compound, symmetry, system, functional, "share of κ_lat due to interband phonon tunnelling at 300 K (r2SCAN, Boltzmann equation, mass substitution on one element) [%]", four-phonon scattering fraction for heat-carrying modes at 300 K from the Boltzmann transport equation with r2SCAN and an altered atomic mass for one element [%], "phonon mean free path at 50% cumulative lattice thermal conductivity at 300 K (BTE, r2SCAN, one element's mass changed) [nm]", r2SCAN phonon thermal conductivity in the a direction at 300 K from Boltzmann transport theory with one element's mass artificially altered [W/m·K], "κ_L along b at 300 K (r2SCAN, phonon BTE, modified mass for one element) [W/m·K]", "κ_ph ∥ c (300 K, phonon BTE, DFT-r2SCAN, modified mass for one element) [W/m·K]"
GaBe2CuSe4, "I-42m, no. 121", "temperature: 300, mass of: Be, mass: 65.4", "Boltzmann equation in r2SCAN, with Be's mass set to 65.4", 1.17, 9.3, 115.6, 13.42, 13.42, 12.44
Ga3Cu3SiTe8, "P-4, no. 81", "temperature: 300, mass of: Te, mass: 79.0", "Boltzmann equation in r2SCAN, with Te's mass set to 79", 1.82, 8.5, 178.5, 6.12, 6.12, 6.39
phenacite (Be2SiO4), -, "temperature: 300, mass of: Si, mass: 128.0", "Boltzmann equation in r2SCAN, with Si's mass set to 128", 0.97, 1.9, 378.4, 41.18, 41.18, 55.92
CdCu2GeSeS3, "Cm, no. 8", "temperature: 300, mass of: Ge, mass: 118.7", "Boltzmann equation in r2SCAN, with Ge's mass set to 118.7", 2.25, 16.2, 148.4, 5.55, 5.01, 4.63
Ba2GeP2, "P2_1/c, no. 14", "temperature: 300, mass of: Ge, mass: 300.0", "Boltzmann equation in r2SCAN+rVV10, with Ge's mass set to 300", 4.79, 5.7, 47.0, 1.71, 1.58, 1.97